Simulation summary

1. Sc₂GeSe [R3̄m, rhombohedral], (101̄4)-oriented surface: the study of adsorption in HSE06+D4 (starting from r2SCAN's structures) oxygen adsorption energy E_ads at the HSE06-D4 level -0.81 eV
2. defect chalcopyrite zinc gallium telluride, (100)-oriented surface: the study of adsorption in HSE06+D4 (starting from r2SCAN+rVV10's structures) oxygen adsorption energy E_ads at the HSE06-D4 level 1.57 eV, sulfur adsorption energy E_ads at the HSE06-D4 level -0.21 eV, E_ads(O) − E_ads(S) (HSE06+D4) 1.78 eV